Computed values

With r²SCAN, we obtain for MoTi₃ in Cmmm, #65 a unit cell volume (Z = 4) of 263.1 Å³. Calculations on B2 AlNi in Pm3̄m, #221 with revTPSS yield a unit cell volume of 23.40 Å³ and a number of atoms in the cell of 2. With r²SCAN, we obtain for MnNi3Al4 in Pmmm a unit cell volume of 97.28 Å³ and a number of formula units Z of 1. With Stillinger-Weber (force field), we obtain for Cd2Zn2Se3Te in C2 a unit cell volume of 425.5 Å³ and a number of formula units Z of 2.